Simulation summary

[r2SCAN with independent particles and HSE06's gap, at long wavelengths] LaYTi2O5S2 in I4mm, gap: HSE06, wavelength: 589, thickness: 500: index of refraction n(λ → ∞) at the independent-particle level = 2.39, IPA birefringence Δn(0) in the static limit = 0.024
[r2SCAN with independent particles and HSE06's gap, at long wavelengths] RhAgS₂ in P2₁/m, gap: HSE06, wavelength: 589, thickness: 500: index of refraction n(λ → ∞) at the independent-particle level = 3.24, IPA birefringence Δn(0) in the static limit = 0.020
[r2SCAN+rVV10 with independent particles and HSE06's gap, at long wavelengths] Ti₃Sc₂O₉ in C2/m, gap: HSE06, wavelength: 589, thickness: 500: index of refraction n(λ → ∞) at the independent-particle level = 2.28, IPA birefringence Δn(0) in the static limit = 0.114